DFT results

Compound  Symmetry  Theory  Magnetization allowing for noncollinear spins [T]  net magnetization per magnetic atom after relaxation of the spin directions [μ_B]
YMnScAlO6  P31m  r2SCAN meta-GGA  0.00  0.00